Compound & Space group & System & Theory & Result \\
\hline
Sc₂Pd₅Au₅ & C2/m & - & r2SCAN meta-GGA & 3d-projected local density of states at the Fermi level per eV per scandium atom 0.38; 4d-projected local density of states at the Fermi level per eV per palladium atom 0.16; 5d-projected local density of states at the Fermi level per eV per gold atom 0.070 \\
monoclinic ZrO₂ & - & C_O-Sr_Zr pair & PBE0 & binding energy E_b (C_O (q = +2) + Sr_Zr (q = -2) -> (C_O-Sr_Zr) (q = 0), positive means attraction) 1.42 eV; binding energy E_b (C_O (q = +1) + Sr_Zr (q = -2) -> (C_O-Sr_Zr) (q = -1), positive means attraction) 1.04 eV; binding energy E_b (C_O (q = 0) + Sr_Zr (q = -2) -> (C_O-Sr_Zr) (q = -2), positive means attraction) 0.49 eV; binding energy E_b (C_O (q = -2) + Sr_Zr (q = -2) -> (C_O-Sr_Zr) (q = -4), positive means attraction) -1.46 eV \\
YIr₃B & Pm3̄m & - & r2SCAN meta-GGA & interband ε_2 at 3 eV 19; interband ε_2 at 5 eV 12 \\
AuAsO₂ & C2 & - & r2SCAN+rVV10 & As–O nearest-neighbor distance 1.68 Å; Au–O nearest-neighbor distance 2.05 Å \\
LiLa2NbO6 & P21/c & at 300 K & r2SCAN meta-GGA & intragrain lattice thermal conductivity along a for a grain size of 100 nm 1.8 W/m-K; κ_L along b in a single 100 nm grain 1.4 W/m-K; lattice thermal conductivity along the c axis within a single 100 nm grain 1.8 W/m-K \\
SrMn₄Sb₁₂ & Im3̄ & - & r2SCAN meta-GGA & bulk elastic modulus 43 GPa \\
ZrRh₂Zn & Fm3̄m & - & r2SCAN meta-GGA & abs. cross section per particle volume (small sphere in water, 400–700 nm) 14 μm²/μm³; abs. cross section per particle volume (small sphere in water, 700–1350 nm) 4.3 μm²/μm³ \\
V₅Rh₄Pd & P4/mmm & - & r2SCAN meta-GGA & V 3d orbital occupancy per atom 3.8; occupied V 3d band center relative to the Fermi level -1.86 eV; Rh 4d orbital occupancy per atom 8.2; occupied Rh 4d band center relative to the Fermi level -3.26 eV; Pd 4d orbital occupancy per atom 9.2; occupied Pd 4d band center relative to the Fermi level -3.87 eV \\
MgAgZnAl₂ & I4mm & - & r2SCAN meta-GGA & DOS at E_F 0.39 per eV per atom \\
NaGdTiO₄ & P4/nmm & - & r2SCAN meta-GGA & Gd quadrupolar coupling constant C_Q (absolute value) 668 MHz; highest Gd NQR frequency 334 MHz; electric field gradient V_zz at Ti 2.25 ×10²¹ V/m²; Ti-site field-gradient asymmetry parameter 0.00; Ti quadrupolar coupling constant C_Q (absolute value) 13.4 MHz; highest Ti NQR frequency 2.88 MHz \\
Y₃Mg₃IrPtCu & P6̄ & - & r2SCAN meta-GGA & DOS at E_F 0.76 per eV per atom \\
BaIrSn₃ & I4mm & - & r2SCAN meta-GGA & average Ba Bader charge 1.25 e; average Ir Bader charge -1.34 e; average Sn Bader charge 0.03 e \\
TmMgSn & I4/mmm & - & HSE06 hybrid DFT & undoped electrical conductivity over relaxation time along the a axis at 300 K 280 ×10¹⁸ per Ω m s; undoped electrical conductivity over relaxation time along the a axis at 600 K 290 ×10¹⁸ per Ω m s; undoped electrical conductivity over relaxation time along the a axis at 900 K 290 ×10¹⁸ per Ω m s; σ_c/τ (undoped, 300 K) 110 ×10¹⁸ per Ω m s; σ_c/τ (undoped, 600 K) 110 ×10¹⁸ per Ω m s; σ_c/τ (undoped, 900 K) 110 ×10¹⁸ per Ω m s \\
WCoPt₆ & Fmmm & - & r2SCAN meta-GGA & mean density of states in a window of roughly ±0.2 eV centred on E_F 0.577 states/eV per atom; spin polarisation near the Fermi level 0.66 %; largest atomic spin magnetic moment 2.178 μB \\
In5P3S3 & Pmm2 & at 600 K & r2SCAN+rVV10 & κ_lat 2.4 W/m-K; isotopically pure lattice thermal conductivity 2.4 W/m-K; κ_lat (grain size 100 nm) 1.7 W/m-K; lattice heat diffusivity 1.6 mm²/s; heat capacity at constant volume (C_v) 1.54 MJ/(m³ K); heat-capacity-weighted anharmonic phonon linewidth as a percentage of frequency 3.5 \\
YScSe₃ & R3c & - & r2SCAN+rVV10 & ΔE_f -2.04 eV per atom \\
Ca2V(PO4)(P2O7) & P21/c & - & r2SCAN+U and HSE06 & static ε_r 11.0 \\
Ba3Lu2O6 & I4/mmm & on the lattice of Ba3In2O6 & DFT (PBEsol) & theoretical bandgap energy 2.35 eV \\
AgIn₆Sn₃ & P2₁/m & - & r2SCAN meta-GGA & DOS at E_F 0.40 per eV per atom \\
LaYO₃(0001) slab & R3̄ & - & r2SCAN meta-GGA & γ_surf 0.85 J/m² \\
KTlIrF₆ & P3̄1c & - & HSE06 hybrid DFT & theoretical minimum direct band gap 2.10 eV \\
SrPtGe & I4₁md & - & r2SCAN meta-GGA & average Bader volume of Sr 18.7 Å^3; average Bader volume of Pt 29.9 Å^3; average Bader volume of Ge 22.7 Å^3 \\
La6SbSe3S2 & C2/m & - & r2SCAN+rVV10 & occupied Sb 5p band center relative to the Fermi level -2.49 eV; Se 4p orbital occupancy per atom 4.5; occupied Se 4p band center relative to the Fermi level -4.32 eV; S 3p orbital occupancy per atom 4.5; occupied S 3p band center relative to the Fermi level -4.68 eV \\
Y₆CoCu₅ & Immm & - & r2SCAN meta-GGA & electric field gradient V_zz at Co 1.15 ×10²¹ V/m²; Co-site field-gradient asymmetry parameter 0.24; Co quadrupolar coupling constant C_Q (absolute value) 11.6 MHz; highest Co NQR frequency 2.48 MHz \\